Simulation summary

Q: What does PBEsol give for Y2Ni2Al [#71]?
A: The lowest q = 0 optical phonon frequency ν_opt (minus sign if imaginary) is 128.5 cm⁻¹.